Calculated properties

Within r²SCAN, Sr2Ag9Zn6 (P6/mmm) is found to have a Sr 4d contribution to N(E_F) in states per eV per Sr atom of 0.48, an Ag 4d contribution to N(E_F) in states per eV per Ag atom of 0.040 and a Zn 3d contribution to N(E_F) in states per eV per Zn atom of 0.005.
Within r²SCAN, ordered LaIr2As1.5P0.5 (P-4m2, no. 115) is found to have a La 5d contribution to N(E_F) in states per eV per La atom of 0.47, a La 4f contribution to N(E_F) in states per eV per La atom of 0.10, an Ir 5d contribution to N(E_F) in states per eV per Ir atom of 0.37, an As 4s contribution to N(E_F) in states per eV per As atom of 0.034, an As 4p contribution to N(E_F) in states per eV per As atom of 0.25 and a P 3p contribution to N(E_F) in states per eV per P atom of 0.19.
As4 Ca2 Y1 Zr1 (P2/m, no. 10) was studied in r²SCAN, where its Ca 3d contribution to N(E_F) in states per eV per Ca atom equals 0.15, its Y 4d contribution to N(E_F) in states per eV per Y atom equals 0.15, its Zr 4d contribution to N(E_F) in states per eV per Zr atom equals 0.16, its As 4s contribution to N(E_F) in states per eV per As atom equals 0.003 and its As 4p contribution to N(E_F) in states per eV per As atom equals 0.48.
Within r²SCAN+rVV10, Pd5BiSe2 (I4/mmm) is found to have a Pd 4d contribution to N(E_F) in states per eV per Pd atom of 0.38, a Bi 6s contribution to N(E_F) in states per eV per Bi atom of 0.037, a Bi 6p contribution to N(E_F) in states per eV per Bi atom of 0.41 and a Se 4p contribution to N(E_F) in states per eV per Se atom of 0.59.
Co3 La5 (P-1, no. 2) was studied in r²SCAN, where its La 5d contribution to N(E_F) in states per eV per La atom equals 0.72, its La 4f contribution to N(E_F) in states per eV per La atom equals 0.072 and its Co 3d contribution to N(E_F) in states per eV per Co atom equals 0.48.
Within r²SCAN, SrMgAg (P-62m) is found to have a Sr 4d contribution to N(E_F) in states per eV per Sr atom of 0.90 and an Ag 4d contribution to N(E_F) in states per eV per Ag atom of 0.032.
Within r²SCAN, BaPd2SnSb (P21/m) is found to have a Ba 5d contribution to N(E_F) in states per eV per Ba atom of 0.50, a Pd 4d contribution to N(E_F) in states per eV per Pd atom of 0.32, a Sn 5s contribution to N(E_F) in states per eV per Sn atom of 0.073, a Sn 5p contribution to N(E_F) in states per eV per Sn atom of 0.47, a Sb 5s contribution to N(E_F) in states per eV per Sb atom of 0.031 and a Sb 5p contribution to N(E_F) in states per eV per Sb atom of 0.67.
Within r²SCAN, In2 Ir1 La3 Mg3 (P-62m, no. 189) is found to have a La 5d contribution to N(E_F) in states per eV per La atom of 1.60, a La 4f contribution to N(E_F) in states per eV per La atom of 0.095, an Ir 5d contribution to N(E_F) in states per eV per Ir atom of 0.33, an In 5s contribution to N(E_F) in states per eV per In atom of 0.023 and an In 5p contribution to N(E_F) in states per eV per In atom of 1.25.
Within r²SCAN, In9 Rh4 Y11 (Cmmm, no. 65) is found to have an Y 4d contribution to N(E_F) in states per eV per Y atom of 0.65, a Rh 4d contribution to N(E_F) in states per eV per Rh atom of 0.26, an In 5s contribution to N(E_F) in states per eV per In atom of 0.022 and an In 5p contribution to N(E_F) in states per eV per In atom of 0.31.
F2 O1 Sb2 Sr2 Zr2 (I4/mmm, no. 139) was studied in r²SCAN, where its Sr 4d contribution to N(E_F) in states per eV per Sr atom equals 0.023, its Zr 4d contribution to N(E_F) in states per eV per Zr atom equals 0.39, its Sb 5s contribution to N(E_F) in states per eV per Sb atom equals 0.001, its Sb 5p contribution to N(E_F) in states per eV per Sb atom equals 0.065, its O 2p contribution to N(E_F) in states per eV per O atom equals 0.028 and its F 2p contribution to N(E_F) in states per eV per F atom equals 0.003.
Within r²SCAN, Ce3Pt3InSn2 (Amm2) is found to have a Ce 5d contribution to N(E_F) in states per eV per Ce atom of 0.28, a Ce 4f contribution to N(E_F) in states per eV per Ce atom of 1.76, a Pt 5d contribution to N(E_F) in states per eV per Pt atom of 0.066, an In 5s contribution to N(E_F) in states per eV per In atom of 0.013, an In 5p contribution to N(E_F) in states per eV per In atom of 0.17 and a Sn 5s contribution to N(E_F) in states per eV per Sn atom of 0.012.
Within r²SCAN+rVV10, Cd2 K2 Pu1 Te4 (C2/m, no. 12) is found to have a Cd 4d contribution to N(E_F) in states per eV per Cd atom of 0.001, a Pu 6d contribution to N(E_F) in states per eV per Pu atom of 0.061, a Pu 5f contribution to N(E_F) in states per eV per Pu atom of 2.01, a Te 5s contribution to N(E_F) in states per eV per Te atom of 0.007 and a Te 5p contribution to N(E_F) in states per eV per Te atom of 0.042.
Ag2 Ru1 V1 (P4/nmm, no. 129) was studied in r²SCAN, where its V 3d contribution to N(E_F) in states per eV per V atom equals 0.59, its Ru 4d contribution to N(E_F) in states per eV per Ru atom equals 0.63 and its Ag 4d contribution to N(E_F) in states per eV per Ag atom equals 0.052.
Al1 Co2 Ta1 (Fm-3m, no. 225) was studied in r²SCAN, where its Co 3d contribution to N(E_F) in states per eV per Co atom equals 0.15, its Ta 5d contribution to N(E_F) in states per eV per Ta atom equals 0.31 and its Al 3p contribution to N(E_F) in states per eV per Al atom equals 0.11.
Within r²SCAN, Ca2Mg17 (R-3m) is found to have a Ca 3d contribution to N(E_F) in states per eV per Ca atom of 0.85.
Pd3AgTe (P21/m) was studied in r²SCAN, where its Pd 4d contribution to N(E_F) in states per eV per Pd atom equals 0.28, its Ag 4d contribution to N(E_F) in states per eV per Ag atom equals 0.052, its Te 5s contribution to N(E_F) in states per eV per Te atom equals 0.068 and its Te 5p contribution to N(E_F) in states per eV per Te atom equals 0.41.
Within r²SCAN, In1 Ir1 La2 (Cmcm, no. 63) is found to have a La 5d contribution to N(E_F) in states per eV per La atom of 0.61, a La 4f contribution to N(E_F) in states per eV per La atom of 0.066, an Ir 5d contribution to N(E_F) in states per eV per Ir atom of 0.16, an In 5s contribution to N(E_F) in states per eV per In atom of 0.026 and an In 5p contribution to N(E_F) in states per eV per In atom of 0.60.
Within r²SCAN, Ge4 Sc2 V3 (Pnma, no. 62) is found to have a Sc 3d contribution to N(E_F) in states per eV per Sc atom of 0.33, a V 3d contribution to N(E_F) in states per eV per V atom of 0.69, a Ge 4s contribution to N(E_F) in states per eV per Ge atom of 0.006 and a Ge 4p contribution to N(E_F) in states per eV per Ge atom of 0.096.
CeNiAl (P-62m) was studied in r²SCAN, where its Ce 5d contribution to N(E_F) in states per eV per Ce atom equals 0.42, its Ce 4f contribution to N(E_F) in states per eV per Ce atom equals 1.09, its Ni 3d contribution to N(E_F) in states per eV per Ni atom equals 0.13 and its Al 3p contribution to N(E_F) in states per eV per Al atom equals 0.15.
Zr3CP (Cmcm) was studied in r²SCAN, where its Zr 4d contribution to N(E_F) in states per eV per Zr atom equals 0.55, its C 2p contribution to N(E_F) in states per eV per C atom equals 0.079 and its P 3p contribution to N(E_F) in states per eV per P atom equals 0.059.
plutonium diboride (P6/mmm, no. 191) was studied in r²SCAN, where its Pu 6d contribution to N(E_F) in states per eV per Pu atom equals 0.29, its Pu 5f contribution to N(E_F) in states per eV per Pu atom equals 1.45 and its B 2p contribution to N(E_F) in states per eV per B atom equals 0.23.
Pt3 Si1 (I4/mcm, no. 140) was studied in r²SCAN, where its Pt 5d contribution to N(E_F) in states per eV per Pt atom equals 0.20 and its Si 3p contribution to N(E_F) in states per eV per Si atom equals 0.071.
Fe1 Ni2 Zn1 (Cmmm, no. 65) was studied in r²SCAN, where its Fe 3d contribution to N(E_F) in states per eV per Fe atom equals 0.64, its Ni 3d contribution to N(E_F) in states per eV per Ni atom equals 0.35 and its Zn 3d contribution to N(E_F) in states per eV per Zn atom equals 0.009.
ordered Ta0.5Nb0.5Mo7 (Cmmm, no. 65) was studied in r²SCAN, where its Ta 5d contribution to N(E_F) in states per eV per Ta atom equals 0.28, its Nb 4d contribution to N(E_F) in states per eV per Nb atom equals 0.30 and its Mo 4d contribution to N(E_F) in states per eV per Mo atom equals 0.43.
Within r²SCAN, Ni2 Te1 Y2 (P-6m2, no. 187) is found to have an Y 4d contribution to N(E_F) in states per eV per Y atom of 0.98, a Ni 3d contribution to N(E_F) in states per eV per Ni atom of 0.92, a Te 5s contribution to N(E_F) in states per eV per Te atom of 0.013 and a Te 5p contribution to N(E_F) in states per eV per Te atom of 0.10.
La6Cu5Al (Cmmm) was studied in r²SCAN, where its La 5d contribution to N(E_F) in states per eV per La atom equals 0.98, its La 4f contribution to N(E_F) in states per eV per La atom equals 0.11, its Cu 3d contribution to N(E_F) in states per eV per Cu atom equals 0.12 and its Al 3p contribution to N(E_F) in states per eV per Al atom equals 0.37.
Within r²SCAN+rVV10, As2 La6 Si1 Te3 (C2/m, no. 12) is found to have a Te 5p contribution to N(E_F) in states per eV per Te atom of 0.068.
Within r²SCAN, Nb3 Ta2 Zr1 (P4/mmm, no. 123) is found to have a Zr 4d contribution to N(E_F) in states per eV per Zr atom of 1.45, a Ta 5d contribution to N(E_F) in states per eV per Ta atom of 1.14 and a Nb 4d contribution to N(E_F) in states per eV per Nb atom of 1.37.
Within r²SCAN, Ag2 Y2 Zn15 (R-3m, no. 166) is found to have an Y 4d contribution to N(E_F) in states per eV per Y atom of 1.13, an Ag 4d contribution to N(E_F) in states per eV per Ag atom of 0.037 and a Zn 3d contribution to N(E_F) in states per eV per Zn atom of 0.008.
Sc3Ni7B2 (R-3m) was studied in r²SCAN, where its Sc 3d contribution to N(E_F) in states per eV per Sc atom equals 0.57, its Ni 3d contribution to N(E_F) in states per eV per Ni atom equals 0.52 and its B 2p contribution to N(E_F) in states per eV per B atom equals 0.30.
Within r²SCAN, Al2 Mg1 (Fd-3m, no. 227) is found to have an Al 3p contribution to N(E_F) in states per eV per Al atom of 0.28.
Within r²SCAN, Nb5Ga2Ge (I4/mcm) is found to have a Nb 4d contribution to N(E_F) in states per eV per Nb atom of 0.57, a Ga 4s contribution to N(E_F) in states per eV per Ga atom of 0.021, a Ga 4p contribution to N(E_F) in states per eV per Ga atom of 0.14, a Ge 4s contribution to N(E_F) in states per eV per Ge atom of 0.012 and a Ge 4p contribution to N(E_F) in states per eV per Ge atom of 0.081.